Within hybrid DFT (HSE06), monoclinic Ga₂AlInAs₂Sb₂ (Pm) is found to have a unit-cell volume (8 atoms) of 217.4 Å³.
trigonal Al₂HfNd (P-3m1) was studied in DFT (r2SCAN), where its volume of the conventional unit cell (Z = 18) equals 1601 Å³ and its volume per atom equals 22.24 Å³.
Z-phase CrTaN was studied in SCAN+rVV10, where its unit cell volume (Z = 2) equals 65.26 Å³ and its volume per atom equals 10.88 Å³.
Within DFT (r2SCAN), SrZnTe2 (Pmn21) is found to have a unit cell volume (Z = 20) of 2665 Å³.
rhombohedral Cd₂Ca₂As₂S (R-3m) was studied in r2SCAN+rVV10, where its conventional cell volume (hexagonal axes, Z = 3) equals 496.6 Å³ and its volume per atom equals 23.65 Å³.
TaTi3C4 (Pm-3m) was studied in SevenNet-0 (machine-learned potential), where its conventional cell volume equals 83.80 Å³, its number of atoms in the cell equals 8 and its volume per atom equals 10.48 Å³.
Within DFT (r2SCAN), RhBi3 (Pnma) is found to have a unit cell volume (16 atoms) of 443.7 Å³ and a volume per atom of 27.73 Å³.
Within DFT-PBEsol, cubic Cu₂ZrY (Fm-3m) is found to have a cell volume (16 atoms) of 293.6 Å³ and a volume per atom of 18.35 Å³.
monoclinic Hf₂S₃Se (Cm) was studied in vdW-DF-C09 (remark: doubtful: it relaxed to a cell whose proportions differ from the given one's by over 8%), where its unit cell volume equals 263.2 Å³ and its number of atoms in the cell equals 12.
Within SevenNet-0 (machine-learned potential), chalcopyrite silver indium selenide is found to have a unit cell volume of 465.5 Å³ and a number of atoms in the cell of 16.
tetragonal Ta₂₆CsS₄ (P4/mmm) was studied in DFT (r2SCAN), where its unit cell volume equals 600.5 Å³ and its number of atoms in the cell equals 31.
Within DFT (r2SCAN), hexagonal AlNbNi₂ (P6₃/mmc) is found to have a cell volume V of 107.3 Å³ and a number of atoms in the cell of 8.
monoclinic VLi₄I₆F (Cm) was studied in r2SCAN+U+rVV10, where its unit cell volume (24 atoms) equals 700.1 Å³.
Within rVV10, orthorhombic arsenic is found to have a unit-cell volume of 197.5 Å³ and a number of atoms in the cell of 8.
rhombohedral PtCo₃Rh (R3m) was studied in DFT (r2SCAN), where its unit cell volume (hexagonal axes, Z = 3) equals 189.5 Å³.
rhombohedral PbSn₂Ir₃ (R32) was studied in DFT-PBEsol, where its unit-cell volume (hexagonal axes) equals 709.3 Å³, its number of formula units Z equals 6 and its volume per atom equals 19.70 Å³.